DFT results

compound, symmetry, method, AFM–PM transition temperature TN [K], mean-field ordering temperature [K], Curie–Weiss temperature [K], spin-wave bandwidth [meV], fastest spin-wave speed [km/s], minimum spin-wave velocity [km/s]
monoclinic VScLa2O6, P2_1/c, r²SCAN+U, 20, 26, -21, 7.9, 3.6, 2.6
V3Mo2Pd, P4/mmm, r2SCAN meta-GGA, 274, 322, 152, 310, 62, 42